- Co₃NiAl₂ in #8: optB88-vdW (remark: another spin order may be lower) total spin moment per formula unit 2.63 μB
- fct FePt: r²SCAN total spin moment per formula unit 3.6 μB
- Cr₂S₂ClI in #25: DFT-LDA total spin moment per formula unit 6.0 μB
- Ba₂SrLa₂Cu₂Ti₃O₁₅ in #28: r2SCAN+U total spin moment per formula unit 0.00 μB
- olivine LiMgPO₄: r2SCAN0 total spin moment per formula unit 0.00 μB
- Mg₃Fe₄V₆O₂₄ in #2: r2SCAN+U total spin moment per formula unit 0.00 μB
- YCo₃B₂ in #191: r2SCAN+D4 (remark: in its own antiferromagnetic order) total spin moment per formula unit 0.00 μB
- InClF2 in C2221: r²SCAN total spin moment per formula unit 0.00 μB
- LiCrO₂ in #227: r²SCAN total spin moment per formula unit 0.00 μB
- Co5Ni3 in Cmmm: MN15-L total spin moment per formula unit 11.82 μB
- CrPS₃ in #12: rev-vdW-DF2 (remark: other calculations of this phase find no net moment) total spin moment per formula unit 2.82 μB
- Cs₂P₂S₆ in #71: rev-vdW-DF2 total spin moment per formula unit 0.00 μB